We ran GGA-PBEsol on ZrNi<sub>2</sub>Cd<sub>3</sub> in P6/mmm, no. 191 and found that its elastic stiffness coefficient c<sub>33</sub> is 193.1 GPa, its elastic stiffness coefficient c<sub>44</sub> is 51.98 GPa, its Poisson's ratio (Voigt–Reuss–Hill average) is 0.352, its polycrystalline P-wave velocity is 4.474 km/s, its transverse wave speed c<sub>T</sub> in a polycrystalline solid is 2.139 km/s and its elastic Debye temperature θ<sub>D</sub> is 276.8 K.
When Mg<sub>3</sub>Ni<sub>3</sub>PtO<sub>8</sub> in R-3m, no. 166 is calculated with HSE, the calculated VBM–CBM gap is 4.15 eV.
We ran r²SCAN on Ca<sub>3</sub>GaGe<sub>3</sub> in Imm2, no. 44 and found that its elastic modulus c<sub>44</sub> is 27.4 GPa, its elastic modulus c<sub>55</sub> is 32.3 GPa and its elastic modulus c<sub>66</sub> is 40.9 GPa.
When La<sub>3</sub>AsO<sub>6</sub> in Cmc2<sub>1</sub>, no. 36 is calculated with r²SCAN, the average La Bader charge is 2.14 e, the average As Bader charge is 1.68 e and the average O Bader charge is -1.35 e.